According to r2SCAN, ErGe₃Ni (space group Cmmm) has a reflectivity at 450 nm of 51 %, a reflectivity at 550 nm of 54 %, a reflectivity at 633 nm of 57 % and a reflectivity at 650 nm of 57 %. According to r2SCAN, HPbY (space group P6̄m2) has a reflectivity at 450 nm of 54 %, a reflectivity at 550 nm of 49 %, a reflectivity at 633 nm of 45 % and a reflectivity at 650 nm of 44 %. At the r2SCAN level, Ag₆Al₅Zn (space group C2/m) shows a reflectivity at 450 nm of 73 %, a reflectivity at 550 nm of 71 %, a reflectivity at 633 nm of 69 % and a reflectivity at 650 nm of 69 %. At the r2SCAN level, La2Co2SnGeC (space group Cm) shows a reflectivity at 450 nm of 44 %, a reflectivity at 550 nm of 45 %, a reflectivity at 633 nm of 48 % and a reflectivity at 650 nm of 48 %.